| compound | symmetry | functional | resistivity ρ at 300 K [μΩ-cm] |
|---|---|---|---|
| rhombohedral BaZnInSn | R3m | r²SCAN | 58.3 |
| Ta3MoAsP3 | Amm2 | r²SCAN | 26.5 |